Computed values

rock-salt CTi (Fm-3m, No. 225), (310) facet / r2SCAN (remark: on (310), with the saddle 0.94 eV below the gas) / ΔE‡_diss from H2O(g) (r²SCAN) 0.00 eV